r2SCAN meta-GGA predicts that cubic gadolinium hexaboride in Pm-3m has an electronic DOS at the Fermi energy of 0.15 per eV per atom.